First-principles data

r²SCAN+U run on rhombohedral KFe3(SO4)2(OH)6 (R-3m) finished: root-mean-square displacement of K along one axis at 0 K = 0.061 Å, root-mean-square displacement of Fe along one axis at 0 K = 0.042 Å, root-mean-square displacement of H along one axis at 0 K = 0.135 Å, root-mean-square displacement of S along one axis at 0 K = 0.042 Å, root-mean-square displacement of O along one axis at 0 K = 0.061 Å
DFT-r2SCAN run on triclinic Ba2Ru7O18 (P-1) finished: root-mean-square displacement of Ba along one axis at 0 K = 0.038 Å, root-mean-square displacement of Ru along one axis at 0 K = 0.030 Å, root-mean-square displacement of O along one axis at 0 K = 0.054 Å
DFT-r2SCAN run on marcasite-type ruthenium diphosphide finished: root-mean-square displacement of Ru along one axis at 0 K = 0.029 Å, root-mean-square displacement of P along one axis at 0 K = 0.042 Å
DFT-r2SCAN run on monoclinic La2AgP2O (C2/m) finished: root-mean-square displacement of La along one axis at 0 K = 0.035 Å, root-mean-square displacement of Ag along one axis at 0 K = 0.043 Å, root-mean-square displacement of P along one axis at 0 K = 0.053 Å, root-mean-square displacement of O along one axis at 0 K = 0.059 Å
DFT-r2SCAN run on monoclinic Mg6SeS5 (C2/m) finished: root-mean-square displacement of Mg along one axis at 0 K = 0.059 Å, root-mean-square displacement of Se along one axis at 0 K = 0.041 Å, root-mean-square displacement of S along one axis at 0 K = 0.051 Å
DFT-r2SCAN run on ScNi2Si3 (I4/mmm) finished: root-mean-square displacement of Sc along one axis at 0 K = 0.046 Å, root-mean-square displacement of Ni along one axis at 0 K = 0.039 Å, root-mean-square displacement of Si along one axis at 0 K = 0.048 Å
DFT-r2SCAN run on cubic Li3AlN2 (lithium aluminum nitride) (Ia-3) finished: root-mean-square displacement of Li along one axis at 0 K = 0.076 Å, root-mean-square displacement of Al along one axis at 0 K = 0.042 Å, root-mean-square displacement of N along one axis at 0 K = 0.052 Å
DFT-r2SCAN run on tetragonal ZnBeSe2 (P-4m2) finished: root-mean-square displacement of Zn along one axis at 0 K = 0.046 Å, root-mean-square displacement of Be along one axis at 0 K = 0.070 Å, root-mean-square displacement of Se along one axis at 0 K = 0.040 Å